Calculations on the (111) surface plane of Ca3MgTe4 (calcium magnesium telluride) (P4/mmm) (CaTe termination above MgTe, from the bulk band edges) with r2SCAN+rVV10 yield a surface ionization potential (IP) of 4.65 eV. With r2SCAN with HSE06 band edges, we obtain for a sulfur vacancy (V_S) in rock-salt MgS (growth conditions giving the lowest defect formation energy) (remark: further charges may be stable) an energy of defect formation with the Fermi level at the gap centre of 0.48 eV. Calculations on YScIn6 (P4/mmm) with DFT-r2SCAN yield an a-axis resistivity at 300 K of 15 micro-ohm cm and a ρc(300 K) of 16 micro-ohm cm. Calculations on the Ba-Rh-Ir compound Ba8Rh2Ir (C2/m) with r2SCAN+rVV10 yield a zz component of the Rh electric-field-gradient tensor in its principal axis system of -5.14 ×10²¹ V/m². Calculations on the Pt-Zn-Sn compound Pt15ZnSn4 (P4/mmm) with DFT-r2SCAN yield a Drude plasma frequency of 1.98 eV, a root-mean-square Fermi velocity of 2.35 ×10⁵ m/s, a resistivity–mean free path product (ρλ) of 32.6 ×10⁻¹⁶ Ω m², a minimum unscreened plasma frequency of 1.21 eV, a highest plasma frequency ωp in any direction of 2.27 eV and a ρ × λ (best axis) of 25.8 ×10⁻¹⁶ Ω m². With DFT-r2SCAN, we obtain for MgSc2Ta3N6 (C2/m) a (ρλ)_max (worst transport axis) of 28.1 ×10⁻¹⁶ Ω m². Calculations on the (10-1) surface plane of Cd5ZnO6 (cadmium zinc oxide) (C2/m) (O termination above Cd5ZnO4) with DFT-r2SCAN yield a mean in-plane tensile surface stress of 2.6 N/m. With DFT-HSE06, we obtain for AcAgF4 (actinium silver fluoride) (P4/mmm) a theoretical VBM–CBM gap of 4.64 eV. With HSE06+D3, Reuss's bound, as under hydrostatic pressure, we obtain for BaV2O6·H2O (P212121) an incompressibility of 34 GPa. Calculations on Sc3RhIn3Si2 (scandium rhodium indium silicide) (P-62m) with DFT-r2SCAN yield an avg. Bader charge (Sc) of 1.52 e, an avg. Bader charge (Rh) of -1.45 e, an avg. Bader charge (In) of -0.03 e and an avg. Bader charge (Si) of -1.51 e. Calculations on Zr5ZnSn3 (P63/mcm) with DFT-r2SCAN yield a (ρλ)_max (worst transport axis) of 41.8 ×10⁻¹⁶ Ω m². Calculations on the (100) surface plane of BaCu(PO4)F (P212121) (O termination above O, from the bulk band edges) with DFT-HSE06 yield a surface ionization potential (IP) of 7.78 eV. Calculations on the Li-Cd-Tl compound Li6CdTl5 (Immm) with DFT-r2SCAN yield a hyperbolic bandwidth of 0.00 eV and an absorptive part ε2 of the interband dielectric function averaged from 800 to 2500 nm of 41. Calculations on TiNb4 (R-3m) with DFT-HSE06 (remark: doubtful: it includes the strain energy of another functional's geometry) yield an E_f of 0.04 eV atom⁻¹. With DFT-r2SCAN, we obtain for ordered Sc2Ga2.5Al0.5 (P4/m) an E_f of -0.66 eV atom⁻¹. With DFT-r2SCAN, we obtain for CoNiGe2 (cobalt nickel germanide) (Pmc21) an E_f of -0.18 eV atom⁻¹.